Bi in Si(001) at +3% strain under Br at Δμ = −0.4 eV; VASP (PBE); γ<sub>surf</sub>: 0.662 J/m^2; critical Δμ for surface clearing: -0.983 eV; distance to the nearest phase boundary: 0.53 eV; energy of segregation: -1.72 eV